La12Ni6Al (Im-3); r2SCAN; unit cell volume (38 atoms): 1055 Å³; volume per atom: 27.76 Å³
Sc2WTe5 (P63/mmc); r2SCAN+rVV10; volume of the conventional unit cell (16 atoms): 443.8 Å³
GdHgPb (P63/mmc); PET-OMat-S (machine-learned potential); volume of the conventional unit cell: 164.7 Å³; number of atoms in the cell: 6; volume per atom: 27.45 Å³
V3FeRu4 (R-3m); r2SCAN; unit-cell volume (hexagonal axes, 24 atoms): 319.4 Å³; volume per atom: 13.31 Å³